With MACE-MPA-0 (machine-learned potential), we obtain for Mn8Co10NiPd (I4/mmm) a unit-cell volume of 477.8 Å³ and a number of atoms in the cell of 40.